Calculated properties

Li2Mg2In3P5 (I-4m2) was studied in r2SCAN+rVV10, where its calculated direct band gap equals 1.54 eV. Sb2TeSe2 (Cm) was studied in rev-vdW-DF2, where its ρ_calc equals 5.98 g/cm3 and its decomposition energy ΔE_d (compound minus competing phases) equals 17 meV atom⁻¹.